DFT results

orthorhombic Au2Ca2Sr (space group Cmc21, orthorhombic) by r²SCAN → n(Au 5d) per atom summed over filled states 9.9, band center ε_5d − EF of occupied Au states -4.78 eV
trigonal BaLaSi2Zn2 (space group P-3m1, trigonal) by r²SCAN → second-order elastic constant C11 139 GPa, second-order elastic constant C12 29.4 GPa, second-order elastic constant C13 30.9 GPa, second-order elastic constant C33 105 GPa, second-order elastic constant C44 39.0 GPa, second-order elastic constant C14 1.2 GPa
Ru2Si/Si(001), with As segregated at the interface by r²SCAN → interfacial energy -0.0424 J/m^2
MnGaN2 (space group Pna21), double counting: fixed, bands: r2scan, kelvin: 600 by r2SCAN+DMFT at 600 K with a fixed double counting → change in resistivity ρ on lowering the assumed scattering rate from Γ to Γ/10 3 %, DMFT-calculated S²/ρ in the PM phase at 600 K 0.1 μW/(cm K²), electronic thermal conductivity κe in the paramagnetic state at 600 K from DMFT 3.5 W/m·K
monoclinic ErRb3Sm2Te6 (space group C2/m, monoclinic) by r2SCAN+rVV10 → me* 0.49 m0
Si, S at a substitutional site (SSi) by HSE (remark: shallow levels aren't counted) → highest stable charge state q_max 2 e, minimum stable charge 0 e
monoclinic Ca2IrMnO6 (space group C2/m, monoclinic) by r2SCAN+U → net spin moment 0.20 μB/atom
tetragonal FIRb (space group I4/mmm, tetragonal), cell parameters taken from CsIF by EV93 → theoretical E_gap 1.91 eV
orthorhombic Cl5PbRb3 (space group Pnma, orthorhombic) by r2SCAN+rVV10 → ΔE_hull 0.0 meV per atom, energy of cohesion 3.38 eV/atom, density 3.84 g/cm³, E_form (SOC) -1.998 eV/atom
monoclinic AgF6Ti (space group C2/m, monoclinic) by r2SCAN+rVV10 → dNN(Ti–F) 1.83 Å, dNN(Ag–F) 2.09 Å
SrTl(111)/Er2O2Se(0001) stack by r2SCAN+rVV10 (remark: this method failed a lab check: work of separation) → work of separation W_sep 0.801 J/m^2
monoclinic LiMg2S4Sc (space group P2/m, monoclinic) by r²SCAN → ΔE_hull 35 meV per atom, energy of cohesion 4.42 eV/atom, density 2.69 g/cm³
tetragonal NiO4Ta (space group I41md, tetragonal), (100) facet, 9.8 Å thick film by HISS → net spin moment 0.17 μB/atom
triclinic C11H17NO3 (space group P1, triclinic) by r2SCAN+rVV10 → valence-band separation Ev1 − Ev2 0.23 eV
orthorhombic B6Ir8Sr3 (space group Fmmm, orthorhombic) by r²SCAN → E_form -0.63 eV/atom
tetragonal BiOS (space group I4/mmm, tetragonal) by r2SCAN+rVV10 → me* (∥ ab) 0.24 m0, electron m* (∥ c) 1.6 m0
tetragonal AlLa2Zn7 (space group P-4m2, tetragonal) by r²SCAN → La 5d PDOS at EF (states/eV/La atom) 1.46, La 4f PDOS at EF (states/eV/La atom) 0.096, Zn 3d PDOS at EF (states/eV/Zn atom) 0.013, Al 3p PDOS at EF (states/eV/Al atom) 0.39
Pd3TiSe4 (space group P-43m) by r2SCAN+rVV10 → dNN(Ti–Se) 2.46 Å, dNN(Pd–Se) 2.48 Å
ZrCdMg2 (space group P4/mmm) by r²SCAN → density of states within about 0.2 eV of the Fermi energy 0.751 states/eV per atom, average band velocity magnitude at EF 3.983 10⁵ m/s
monoclinic Dy2OS2 (space group P21/c, monoclinic), S vacancy (VS), reduced coordinates (0.42, 0.22, 0.47), position 4e by r2SCAN with HSE06 band edges (remark: further charges may be stable; 4f levels left out) → (+2/+1) CTL above the VBM 2.12 eV, (+2/+1) CTL below the CBM 1.42 eV, (+1/0) CTL above the VBM 2.75 eV, (+1/0) CTL below the CBM 0.79 eV
tetragonal Bi2In9Zn (space group P4/mmm, tetragonal) by r²SCAN → L* (CIELAB colour) 94, a* value 0.00, CIE b* 0.00, chroma C* 0.00
tetragonal AlBaCa (space group I4mm, tetragonal) by r²SCAN → real dielectric function ε1(633 nm) -7.2, ε″(633 nm) 10
Y2AlSnC (space group P4/mmm) by r²SCAN → ε2 at 0.5 eV excluding the intraband (Drude) term 28, ε2 at 0.75 eV excluding the intraband (Drude) term 22, ε2 at 1 eV excluding the intraband (Drude) term 18, ε2 at 1.25 eV excluding the intraband (Drude) term 19, ε2 at 1.5 eV excluding the intraband (Drude) term 17, ε2 at 2 eV excluding the intraband (Drude) term 19
triclinic La2N2S2Si (space group P-1, triclinic) by r2SCAN+rVV10 → density 4.78 g/cm³, signed distance to the hull of all other phases (positive above) 180 meV per atom, energy of cohesion 6.02 eV/atom
trigonal SSb2 (space group P-3m1, trigonal) by r2SCAN+rVV10 → density of states at the Fermi energy including spin-orbit interaction 0.03 per eV per atom
tetragonal BGeNi4 (space group P4/mmm, tetragonal) by r²SCAN → density 7.854 g/cm³, avg. NN distance rNN 2.150 Å, lattice parameter a 3.504 Å, c-axis lattice parameter 5.479 Å, average nearest-neighbor distance at the 8-coordinate Ge site 2.347 Å
orthorhombic NiPd4Pt2 (space group Cmmm, orthorhombic) by r2SCAN with spin–orbit coupling → spin-only saturation magnetization μ₀M_s 0.24 T
monoclinic Al3CaMg9 (space group C2/m, monoclinic) by r²SCAN → unscreened Drude plasma frequency ħω_p 4.91 eV, unscreened plasma energy (minimum over polarisation directions) 4.50 eV, first (lowest) plasmon energy 11.67 eV, plasmonic FOM (−Re ε/Im ε) at 633 nm 1.4, αs (opaque sample) 19 %, visible light transmission (VLT) through a 10 nm film 19 %
B2 RuTa (space group Pm-3m, cubic) by r²SCAN → ε2 at 3 eV excluding the intraband (Drude) term 30, ε2 at 5 eV excluding the intraband (Drude) term 14
tetragonal HfNiRh2 (space group P4/mmm, tetragonal) by r²SCAN → average QTAIM atomic volume of Hf 11.8 Å3, average QTAIM atomic volume of Ni 12.3 Å3, average QTAIM atomic volume of Rh 16.7 Å3
orthorhombic Ba2SiZn3 (space group Fmmm, orthorhombic) by r²SCAN → DOS at EF 0.40 per eV per atom
hexagonal Fe3GaO9Rh2 (space group P63/mcm, hexagonal), (0001) facet by r2SCAN+U (remark: may be polar) → surface energy σ 0.83 J/m^2